DFT results

At the r2SCAN+rVV10 level, Ag$_2$NbTaTe$_5$ (Cmc2$_1$, No. 36) (remark: the magnetic order is undecided) shows a net magnetization of 0.03 μB per atom.

At the HSE06 level, C at the O position complexed with Sn at the Ga position in β-Ga$_2$O$_3$ (remark: C_O–Sn_Ga(+5) may not be converged) shows a net spin moment at charge +5 of 0 μ_B.

According to r2SCAN, AgCo$_2$Ti$_2$ (P4/mbm, No. 127) has a colour parameter L* of 78, a color coordinate a* of -3, a color parameter b* of -1 and a C*$_{ab}$ of 3.

At the r2SCAN level, Sc3PbC (Pm-3m) shows a root-mean-square displacement of Sc along one axis at 298 K of 0.073 Å, a root-mean-square displacement of Pb along one axis at 298 K of 0.075 Å and a root-mean-square displacement of C along one axis at 298 K of 0.068 Å.

At the r2SCAN+rVV10 shifted to the HSE06 gap level, C24H30CdN4O10S2 (C2) shows a refractive index n for 589 nm light polarised at 47° to the c axis of 1.61, a n (E ∥ b, λ = 589 nm) of 1.77 and a refractive index at 589 nm for light polarized at 15° to a of 1.80.

According to r2SCAN, Ag$_5$In$_5$Mg$_2$ (Pmmm, No. 47) has a volumetric mass density of 7.09 g/cc.

At the r2SCAN+rVV10 level, Zr4Te5Se (C2/m) shows a per-atom electron population of the occupied Se(4p) states of 4.3 and an occupied Se 4p band center relative to the Fermi level of -6.07 eV.

According to r2SCAN, CoGaSc (C2/m, No. 12) has a maximum ρλ over the transport axes of 43.2 ×10⁻¹⁶ Ω m².

At the r2SCAN level, Zn$_7$Zr (P4/mmm, No. 123) shows an elastic shear modulus of 36.0 GPa, a Young's modulus of 96.5 GPa, a lateral contraction ratio ν of 0.34, a volumetric mass density of 7.50 g/cc, a bulk modulus B of 99.5 GPa and a universal anisotropy of 0.70.

According to r2SCAN + SOC, n-type carriers in Mg$_2$MoO$_6$Zn (R3, No. 146) has a thermoelectric power at 300 K and a carrier density of 1e+18 cm⁻³ of -756 μV K⁻¹, a thermoelectric power at 300 K and a carrier density of 1e+19 cm⁻³ of -558 μV K⁻¹, a thermoelectric power at 300 K and a carrier density of 1e+20 cm⁻³ of -362 μV K⁻¹ and a thermoelectric power at 300 K and a carrier density of 1e+21 cm⁻³ of -178 μV K⁻¹.

At the r2SCAN level, As$_9$Ga$_6$Li (F$\bar{4}$3m, No. 216) shows an E$_{form}$ of -0.30 eV per atom.

According to r2SCAN, CaCeCu$_2$Ge$_2$ (P$\bar{3}$m1, No. 164) has a 3d-projected local density of states at the Fermi level per eV per calcium atom of 0.048, a 5d-projected local density of states at the Fermi level per eV per cerium atom of 0.095, a 4f-projected local density of states at the Fermi level per eV per cerium atom of 1.71, a 3d-projected local density of states at the Fermi level per eV per copper atom of 0.017, a 4s-projected local density of states at the Fermi level per eV per germanium atom of 0.002 and a 4p-projected local density of states at the Fermi level per eV per germanium atom of 0.072.